Within r2SCAN+rVV10, SiAs (silicon arsenide) (space group Cmc21) is found to have an electron mass (along b) of 0.30 m_e, an electron mass (along a) of 0.44 m_e and an electron mass (along c) of 0.55 m_e.
SrRuO3 (SRO) (space group Cm) was studied in r2SCAN, where its electron mass (along b) equals 7.3 m_e, its electron mass (at 6° from the normal to the ab plane) equals 8.3 m_e and its electron mass (at 6° from a) equals 28 m_e.